Task: estimate the DFT (r2SCAN) result for RbPt4Sn12 [Im-3, #204].
Answer: volumetric mass density 8.82 g/cm³, signed distance to the hull of all other phases (positive above) 28 meV per atom, cohesive energy Ec 4.02 eV atom⁻¹ and DOS at the Fermi level 0.41 per eV per atom

Task: estimate the DFT (r2SCAN) result for Li2LaScCd2BiSbAs2 [P3m1, #156].
Answer: volumetric mass density 5.96 g/cm³, signed distance to the hull of all other phases (positive above) 126 meV per atom and cohesive energy Ec 3.19 eV atom⁻¹

Q: What does r²SCAN+rVV10 give for Ge0.11Se0.81S0.08 glass (remark: a learned potential made the glass)?
A: The gravimetric density is 4.006 g/cm³, the Young's modulus (Y) is 11.645 GPa, the mean coordination number ⟨r⟩ is 2.220, the average bond length is 2.348 Å and the per-atom formation energy is -0.012 eV atom⁻¹.

Q: What does r²SCAN+U+rVV10 give for VBr3 [P-1, #2]?
A: The volumetric mass density is 4.39 g/cm³ and the signed distance to the hull of all other phases (positive above) is -59 meV per atom.
In experiments on VBr3 (R-3), the density is 4.2 g/cm³ (293 K, pyknometry).

Task: estimate the DFT (r2SCAN) result for GaAl2C [P-3m1].
Answer: volumetric mass density 3.91 g/cm³, signed distance to the hull of all other phases (positive above) 96 meV per atom, cohesive energy Ec 4.44 eV atom⁻¹ and DOS at the Fermi level 0.11 per eV per atom

Q: What does DFT (r2SCAN) give for Ba9Ga4 [I4/m, #87]?
A: The volumetric mass density is 4.66 g/cm³.

Task: estimate the DFT (r2SCAN) result for Ni5AuIn9 [P31m].
Answer: volumetric mass density 9.206 g/cm³, ⟨dNN⟩ 2.648 Å, unit cell dimension a 7.672 Å, cell length c 5.392 Å and average nearest-neighbor distance at the 11-coordinate Au site 2.860 Å

Q: What does DFT (r2SCAN) give for Pt2MnAl [I4/mmm]?
A: The volumetric mass density is 13.37 g/cm³, the signed distance to the hull of all other phases (positive above) is 54 meV per atom, the cohesive energy Ec is 5.42 eV atom⁻¹ and the DOS at the Fermi level is 0.26 per eV per atom.

Task: estimate the DFT (r2SCAN) result for Li7Sr4CuSi4O16 [P-4, #81].
Answer: volumetric mass density 3.85 g/cm³, signed distance to the hull of all other phases (positive above) 29 meV per atom and cohesive energy Ec 5.48 eV atom⁻¹

Q: What does DFT (PBEsol) give for Ba2LuInAu2Te6 [C2/m, #12]?
A: The volumetric mass density is 7.952 g/cm³, the ⟨dNN⟩ is 2.925 Å, the unit cell dimension a is 14.46 Å, the b lattice parameter is 4.392 Å, the cell length c is 11.36 Å and the lattice parameter β (conventional cell) is 93.98 °.

Task: estimate the DFT (r2SCAN) result for ZrFe6Ge6 [P6/mmm, #191].
Answer: volumetric mass density 7.92 g/cm³, signed distance to the hull of all other phases (positive above) -15 meV per atom, cohesive energy Ec 4.59 eV atom⁻¹ and DOS at the Fermi level 0.19 per eV per atom

Q: What does r²SCAN+rVV10 give for B0.55Al0.26Y0.19O1.5 glass (remark: a learned potential made the glass)?
A: The gravimetric density is 3.171 g/cm³, the Young's modulus (Y) is 90.862 GPa, the mean coordination of the cations is 4.300, the average bond length is 1.817 Å and the per-atom formation energy is -3.007 eV atom⁻¹.